{"formula": "La6Rh3Au", "sg": "P21/m", "xc": "DFT-r2SCAN", "second-order elastic constant C11 [GPa]": 65.0, "second-order elastic constant C12 [GPa]": 40.2, "second-order elastic constant C13 [GPa]": 38.1, "second-order elastic constant C22 [GPa]": 79.0, "second-order elastic constant C23 [GPa]": 39.7, "second-order elastic constant C33 [GPa]": 59.2}
{"formula": "Cl₄I₂O₆Pb₃", "sg": "C2/c", "xc": "DFT-r2SCAN", "second-order elastic constant C44 [GPa]": 13.6, "second-order elastic constant C55 [GPa]": 13.1, "second-order elastic constant C66 [GPa]": 9.8, "second-order elastic constant C15 [GPa]": 4.6, "second-order elastic constant C25 [GPa]": -2.3, "second-order elastic constant C35 [GPa]": -0.8}